SrNiIn2 [Cmcm] / r2SCAN / net magnetic moment 0.00 μB/formula unit